Ag2MgSnTe4 (I-42m) by r²SCAN+rVV10 → vibrational entropy at 50 K 84.0 J/(mol K), vibrational entropy at 100 K 173.6 J/(mol K), vibrational entropy at 200 K 292.8 J/(mol K), vibrational entropy at 298 K 368.8 J/(mol K), vibrational entropy at 600 K 505.6 J/(mol K), vibrational entropy at 1000 K 607.2 J/(mol K)
Mg2MoN4Sr (Pmn21) by r2SCAN → vibrational entropy at 50 K 9.6 J/(mol K), vibrational entropy at 100 K 35.2 J/(mol K), vibrational entropy at 200 K 94.4 J/(mol K), vibrational entropy at 298 K 147.2 J/(mol K), vibrational entropy at 600 K 264.8 J/(mol K), vibrational entropy at 1000 K 360.8 J/(mol K)
BNaO2 (R-3c) by r2SCAN → vibrational entropy at 50 K 4.8 J/(mol K), vibrational entropy at 100 K 19.6 J/(mol K), vibrational entropy at 200 K 49.2 J/(mol K), vibrational entropy at 298 K 72.4 J/(mol K), vibrational entropy at 600 K 124.4 J/(mol K), vibrational entropy at 1000 K 169.6 J/(mol K) [experiment: standard entropy 73.5 J/(mol K) (298 K)]
scheelite-type F4LiSc by r2SCAN → vibrational entropy at 50 K 4.8 J/(mol K), vibrational entropy at 100 K 23.4 J/(mol K), vibrational entropy at 200 K 72.6 J/(mol K), vibrational entropy at 298 K 116.4 J/(mol K), vibrational entropy at 600 K 209.4 J/(mol K), vibrational entropy at 1000 K 282.6 J/(mol K)
BaCuLaTe3 (P21/m) by r²SCAN+rVV10 → vibrational entropy at 50 K 57.6 J/(mol K), vibrational entropy at 100 K 132.6 J/(mol K), vibrational entropy at 200 K 227.4 J/(mol K), vibrational entropy at 298 K 285.0 J/(mol K), vibrational entropy at 600 K 388.8 J/(mol K), vibrational entropy at 1000 K 465.0 J/(mol K)
Gd2O6W (P212121) by r2SCAN → vibrational entropy at 50 K 17.1 J/(mol K), vibrational entropy at 100 K 55.8 J/(mol K), vibrational entropy at 200 K 132.3 J/(mol K), vibrational entropy at 298 K 195.3 J/(mol K), vibrational entropy at 600 K 331.2 J/(mol K), vibrational entropy at 1000 K 441.0 J/(mol K)
GdO8P2V (C2) by r²SCAN+U → vibrational entropy at 50 K 12 J/(mol K), vibrational entropy at 100 K 48 J/(mol K), vibrational entropy at 200 K 126 J/(mol K), vibrational entropy at 298 K 196 J/(mol K), vibrational entropy at 600 K 356 J/(mol K), vibrational entropy at 1000 K 496 J/(mol K)
Ag2FeAlO4 (P-3m1) by r²SCAN+U → vibrational entropy at 50 K 12.8 J/(mol K), vibrational entropy at 100 K 44.0 J/(mol K), vibrational entropy at 200 K 108.0 J/(mol K), vibrational entropy at 298 K 163.2 J/(mol K), vibrational entropy at 600 K 284.0 J/(mol K), vibrational entropy at 1000 K 381.6 J/(mol K)
orthorhombic Sb2Se3 (Pnma) by r²SCAN+rVV10 → vibrational entropy at 50 K 39.0 J/(mol K), vibrational entropy at 100 K 94.0 J/(mol K), vibrational entropy at 200 K 169.0 J/(mol K), vibrational entropy at 298 K 216.5 J/(mol K), vibrational entropy at 600 K 302.5 J/(mol K), vibrational entropy at 1000 K 365.5 J/(mol K) [experiment: standard entropy 211.4 J/(mol K) (298 K)]
CoCu2F6 (Cc) by r²SCAN+U → vibrational entropy at 50 K 19.8 J/(mol K), vibrational entropy at 100 K 66.6 J/(mol K), vibrational entropy at 200 K 157.5 J/(mol K), vibrational entropy at 298 K 228.6 J/(mol K), vibrational entropy at 600 K 372.6 J/(mol K), vibrational entropy at 1000 K 484.2 J/(mol K)
CFNSSn (Pnma) by r²SCAN+rVV10 → vibrational entropy at 50 K 24.0 J/(mol K), vibrational entropy at 100 K 59.0 J/(mol K), vibrational entropy at 200 K 112.5 J/(mol K), vibrational entropy at 298 K 150.5 J/(mol K), vibrational entropy at 600 K 225.0 J/(mol K), vibrational entropy at 1000 K 284.0 J/(mol K)
Er2Ru2O7 (Fd-3m) by r2SCAN → vibrational entropy at 50 K 16 J/(mol K), vibrational entropy at 100 K 55 J/(mol K), vibrational entropy at 200 K 142 J/(mol K), vibrational entropy at 298 K 218 J/(mol K), vibrational entropy at 600 K 384 J/(mol K), vibrational entropy at 1000 K 517 J/(mol K)